Computed values

Cs3AgCo2Cl8 (space group P-3m1) by r2SCAN+U+rVV10 -> ΔE to next VB (same spin) 0.12 eV
RaLaZnRuO6 (space group Cm) by DFT (r2SCAN) -> ΔE to next VB (same spin) 0.01 eV
Rb2PuI2Cl4 (space group C2/m) by r2SCAN+rVV10 -> ΔE to next VB (same spin) 0.12 eV
K4Mn2O7 (space group C2/m) by r2SCAN+U -> ΔE to next VB (same spin) 0.02 eV
Rb2CuNiCl6 (space group I4/mmm) by r2SCAN+U -> ΔE to next VB (same spin) 0.07 eV
BaIrSbO6 (space group P312) by DFT (r2SCAN) -> ΔE to next VB (same spin) 0.39 eV
Ag2PbAuCl6 (space group P-1) by r2SCAN+rVV10 -> ΔE to next VB (same spin) 0.17 eV
SrCa3Mn3TiO12 (space group Amm2) by r2SCAN+U -> ΔE to next VB (same spin) 0.00 eV
Cr3O4 (space group I41/amd) by r2SCAN+U -> ΔE to next VB (same spin) 0.05 eV
FeSbO2Br (space group P21) by r2SCAN+U+rVV10 -> ΔE to next VB (same spin) 0.32 eV
vanadium diiodide (VI2) (space group R-3m) by r2SCAN+U+rVV10 -> ΔE to next VB (same spin) 0.01 eV
AuV2O6 (space group Ibam) by r2SCAN+U -> ΔE to next VB (same spin) 1.29 eV
Co3TeO6 (space group C2/c) by r2SCAN+U -> ΔE to next VB (same spin) 0.00 eV